Calculated properties

Calculations on Ru2Ge3 in Pbcn with LDA yield a bulk modulus B0 of 199 GPa.

Calculations on Na2PdSe2 in Cmc21 with r²SCAN yield a bulk modulus B0 of 36 GPa.

Calculations on Cu3CoSe4 in P-43m, #215 with r²SCAN yield a bulk modulus B0 of 37 GPa.

With r²SCAN, we obtain for Mn2CoPo3 in P63/mcm, #193 a bulk modulus B0 of 53 GPa.

With MACE-MPA-0 (machine-learned potential), we obtain for CdHg7S6Se2 in P3m1, #156 a bulk modulus B0 of 46 GPa.

Calculations on Mg2Pd9Ag in P4/mmm, #123 with r²SCAN yield a bulk modulus B0 of 149 GPa.

Calculations on CaIn2Bi2 in P63/mmc, #194 with r²SCAN+rVV10 yield a bulk modulus B0 of 38 GPa.

Calculations on YSc3Ni2 in Pmc21, #26 with r²SCAN yield a bulk modulus B0 of 74 GPa.

Calculations on h-terbium indate with r²SCAN yield a bulk modulus B0 of 160 GPa.

With LDA, we obtain for Ta4N5 in I4/m, #87 a bulk modulus B0 of 330 GPa.

Calculations on BaCuF4 in P4/mbm, #127 with SevenNet-l3i5 (machine-learned potential) yield a bulk modulus B0 of 55 GPa.

Calculations on GdAuZn2Ga in I-4m2 with PBEsol yield a bulk modulus B0 of 94 GPa.